Simulation summary

SCAN predicts that MoTiS2Te2 in P-6m2, No. 187 has a magnetic moment per formula unit of 0.15 μB.
DFT (r2SCAN) predicts that Mg6GeO8 in Fm-3m, No. 225 has a magnetic moment per formula unit of 0.00 μB.
DFT (r2SCAN) predicts that Fe2Ti in I4/mmm, No. 139 has a magnetic moment per formula unit of 3.5 μB.
r2SCAN+rVV10 gives Si2CO6 in I41/a a magnetic moment per formula unit of 0.00 μB.
DFT (r2SCAN) predicts that Nb2K4O7 in C2/m, No. 12 has a magnetic moment per formula unit of 0.00 μB.
r2SCAN+U predicts that MgTi5O10 in P21/m has a magnetic moment per formula unit of 0.00 μB.
DFT (r2SCAN) gives niobium dioxide (NbO2) in Pnma, No. 62 a magnetic moment per formula unit of 1.00 μB.
r2SCAN+rVV10 predicts that RePbO4Cl in P63/m, No. 176 has a magnetic moment per formula unit of 0.00 μB.
DFT (r2SCAN) predicts that Al2TiRu in Fm-3m, No. 225 (remark: another spin order may be lower) has a magnetic moment per formula unit of 0.60 μB.
DFT (PBEsol) predicts that PdRhH2 in P4/nmm, No. 129 has a magnetic moment per formula unit of 0.00 μB.
DFT (r2SCAN) gives Co4Ga in I4/m a magnetic moment per formula unit of 6.72 μB.
hybrid DFT (HSE06) predicts that SnZn2SiP4 in I-4, No. 82 has a magnetic moment per formula unit of 0.00 μB.
DFT (r2SCAN) gives Ga3LaO6 in Pnma, No. 62 a magnetic moment per formula unit of 0.00 μB.
r2SCAN+U+rVV10 gives Mn2Li11Br2Cl13 in Immm, No. 71 a magnetic moment per formula unit of 0.00 μB.
DFT (r2SCAN) gives Cu3Zn2O5 in P-4m2 a magnetic moment per formula unit of 0.00 μB.
DFT-LDA gives GaY3N2 in P63/mmc, No. 194 a magnetic moment per formula unit of 0.00 μB.
r2SCAN+rVV10 gives Ni3Fe3Sb4 in P-1, No. 2 a magnetic moment per formula unit of 0.00 μB.
DFT (r2SCAN) gives MnNi3Li2O8 in R-3m, No. 166 a magnetic moment per formula unit of 2.88 μB.
DFT (r2SCAN) gives Mg4YPr in F-43m, No. 216 (remark: 4f moments left out) a magnetic moment per formula unit of 0.00 μB.
MS2 predicts that Ti4Mn4VFe3Al4 in P-43m (remark: another spin order may be lower) has a magnetic moment per formula unit of 11.01 μB.
DFT (r2SCAN) predicts that CoCd2MgO4 in P3m1, No. 156 (remark: not the ground state) has a magnetic moment per formula unit of 3.03 μB.
DFT (r2SCAN) predicts that AmAc5 in Cmmm, No. 65 has a magnetic moment per formula unit of 8.13 μB.
r2SCAN+rVV10 gives Ta2Zn3O8 in C2/c, No. 15 a magnetic moment per formula unit of 0.00 μB.
DFT (r2SCAN) gives RuSrO4 in P21/c, No. 14 a magnetic moment per formula unit of 0.00 μB.
DFT (r2SCAN) gives NbCoAs in Pnma a magnetic moment per formula unit of 0.82 μB.
r2SCAN+rVV10 predicts that Cu3Te2O6Br2 in C2/m, No. 12 has a magnetic moment per formula unit of 0.00 μB.
DFT (PBEsol) predicts that Hf4NiGe4 in Pnma has a magnetic moment per formula unit of 0.00 μB.
DFT (r2SCAN) gives NiHfScC3 in P4/nmm, No. 129 a magnetic moment per formula unit of 0.00 μB.
DFT (r2SCAN) predicts that MnSr3Ge5O14 in P321, No. 150 (remark: another spin order may be lower) has a magnetic moment per formula unit of 4.99 μB.
DFT (r2SCAN) predicts that perovskite neodymium manganite (remark: 4f moments left out) has a magnetic moment per formula unit of 4.0 μB.
DFT (r2SCAN) predicts that YGeB in I41md, No. 109 has a magnetic moment per formula unit of 0.00 μB.
DFT (r2SCAN) gives RuNb3 in Pm-3n, No. 223 a magnetic moment per formula unit of 0.00 μB.